1. Mn3FeV2F12 in P-1, triclinic: r2SCAN+U net magnetic moment μ 0.1 μB/atom
2. Cs3BaPb2Po(CO3)2F3 in P3m1, trigonal: PBE0 V/N 23 Å3/atom
3. F-43m ZnS(111)B/P63/m Si3N4(0001) interface, fit 2: r2SCAN+rVV10 with HSE06 band edges Ev(ZnS) - Ev(Si3N4) -0.570 eV, Ec(ZnS) - Ec(Si3N4) -2.96 eV
4. Ti7NbN8 in Fm-3m, cubic, (111) surface plane, terminated by a half-occupied layer of Ti, with 4 N beneath: r2SCAN work function Φ 3.7 eV